Computed values

crystal  symmetry  functional  E_form [eV/atom]
tetragonal CoFe3S4  P-42m, #111  DFT-r2SCAN  -0.50
Al2(CN2)3  R-3c  r2SCAN+rVV10  -0.57